Simulation summary

At the vdW-DF2 level, Pb2CoPO6 (Fm-3m) shows a volume of 12.2 Å³/atom.
According to PET-OMat-S (machine-learned potential), Hf2PdIn (P4/mmm, No. 123) has a shear modulus (Hill average) of 38.29 GPa, a Young's modulus (Hill average) of 102.9 GPa, an elastic constant C11 of 134.7 GPa, an elastic constant C12 of 98.79 GPa, an elastic constant C13 of 89.33 GPa and an elastic constant C33 of 161.1 GPa.
According to r2SCAN+rVV10, Ac2HgO2S2 (P-3m1, No. 164) has a field gradient Vzz (S) of 15.5 ×10²¹ V/m², a field gradient's asymmetry (S) of 0.00, a quadrupole coupling size (S) of 25.9 MHz and a highest NQR line (S) of 13.0 MHz.
At the HSE06+BSE level, MgSc2HfO6 (R3, No. 146) shows a binding energy of the lowest direct exciton of 0.991 eV, an energy of the lowest bright exciton of 5.437 eV and a refractive index at 589 nm with excitons of 2.104.